Q: What does r2SCAN+U give for SrLa2Fe3O9 (space group P21/c)?
A: The formation energy is -2.6 eV per atom.